Simulation summary

Within r2SCAN+rVV10, CsAuBr2Cl6 (space group P1, no. 1) is found to have a main component Vzz of the EFG tensor at Cs of 1.92 ×10²¹ V/m², an electric field gradient asymmetry η at the cesium nucleus of 0.85, a magnitude of CQ(Cs) of 0.159 MHz and a highest Cs NQR frequency of 0.031 MHz.
Zn2InPN4 (space group Pmn21, no. 31) was studied in hybrid DFT (HSE06) (remark: with a line 76% as strong at 482 cm⁻¹), where its frequency of the highest-intensity Raman-active mode at the HSE06 level equals 667 cm^-1.
Within DFT (r2SCAN), Zn2GaAl6 (space group C2/m, no. 12) is found to have a free-carrier plasma energy without interband screening of 9.32 eV, a smallest principal Drude plasma energy ħω_p of 8.84 eV, a lowest volume plasmon energy Ep of 14.81 eV, a localised surface plasmon Q factor (−ε1/ε2) for 633 nm light of 2.5, a fraction of incident sunlight absorbed by an opaque specimen of 9 % and a luminous transmittance T_lum for a 10 nm thin film of 9 %.
Within r2SCAN+U, V2(HPO4)3(PO4) (space group P1, no. 1) is found to have a me* of 2.80 m_0.
K2MgMo2O8·2H2O (space group P-1, no. 2) was studied in r2SCAN+rVV10, where its magnetic moment per atom equals 0.00 μB per atom.
a Fm-3m RbBr(110)/I-42d CdSnAs2(110) junction was studied in r2SCAN+rVV10, where its work of separation W_sep equals 0.29 J m-2, its minimum distance across the interface d_min equals 2.72 Å and its interfacial dipole energy equals -1.32 eV.
CaSc(BO3)2 (space group R-3, no. 148) was studied in DFT (r2SCAN), where its modulus of elasticity in shear equals 47.8 GPa, its Young's modulus (Y) equals 125 GPa, its Poisson ratio (ν) equals 0.31, its density ρ equals 2.98 g/cm³, its bulk modulus equals 105 GPa and its A^U equals 1.2.
PuF3 (space group P63/mmc, no. 194) was studied in DFT (r2SCAN), where its bulk modulus B equals 132 GPa.
scheelite-type KTcO4 was studied in hybrid DFT (HSE06), where its magnetic moment per atom equals 0.00 μB per atom.
PbScInBr6 (space group P312) was studied in r2SCAN+rVV10, where its me* (∥ ab) equals 14 m_0 and its electron effective mass me* along the c direction equals 2.5 m_0.
Within DFT (r2SCAN), Hf6PtPb (space group Pm-3, no. 200) is found to have a density ρ of 14.74 g/cm³, a formation energy with respect to competing phases of 71 meV per atom, a cohesive energy (E_coh) of 6.14 eV per atom and an electronic density of states at the Fermi level N(EF) of 0.92 per eV per atom.
Within r2SCAN+rVV10, SnS2 (space group Pnma) is found to have a cell volume per atom of 22.7 Å³ per atom.
Within r2SCAN+D4, ordered In0.75Al0.25P0.5As0.5 (space group Amm2, no. 38) is found to have a calculated electronic band gap of 1.00 eV.
La2O2Se (space group I4/mmm, no. 139) was studied in DFT (r2SCAN) (remark: without LO-TO splitting), where its ω_max(Γ) equals 447 cm^-1.
Pd2SnO6 (space group C2/m, no. 12) was studied in r2SCAN+rVV10, where its single-crystal elastic constant C44 equals 66.9 GPa, its single-crystal elastic constant C55 equals 77.8 GPa, its single-crystal elastic constant C66 equals 80.3 GPa, its single-crystal elastic constant C15 equals 69.8 GPa, its single-crystal elastic constant C25 equals 24.7 GPa and its single-crystal elastic constant C35 equals 72.0 GPa.
Within DFT (r2SCAN), Gd2ThP3 (space group Immm, no. 71) is found to have a DOS at the Fermi level (SOC included) of 0.27 per eV per atom.
Rh16Pt7Ge (space group Cm) was studied in DFT (r2SCAN), where its modulus of elasticity in shear equals 121 GPa and its Young's modulus (Y) equals 317 GPa.
Within DFT (r2SCAN), Li3NpS3 (space group R-3, no. 148) is found to have an effective mass of holes in the a–b plane of 6.8 m_0 and a mh* along c of 12 m_0.
Within HSEsol, orthorhombic ZnAs is found to have an enthalpy of formation of -0.21 eV per atom.
full-Heusler Fe2VGe was studied in DFT (r2SCAN), where its occupation n_4p per Ge atom equals 3.3 and its Ge 4p-band center vs. EF (occupied states) equals -4.86 eV.
Hf2MoPt (space group P4/mmm) was studied in hybrid DFT (HSE06), where its Debye temperature ΘD from the average sound velocity equals 263.0 K.
NaUS3 (space group P21/m, no. 11) was studied in hybrid DFT (HSE06), where its calculated smallest direct gap equals 2.14 eV.
Within DFT (PBEsol), ordered Mg0.5Hg0.25Zn0.25S (space group R3m, no. 160) (R3m atomic arrangement with 30% mixed pairs) is found to have an energy measured from that of the R3m ordering with an unlike-pair fraction of 20% of 0.950 meV per atom.
Rb3NaCr2Cl9 (space group P-3m1, no. 164) was studied in r2SCAN+U+rVV10, where its hull distance equals 18 meV per atom and its density ρ equals 3.11 g/cm³.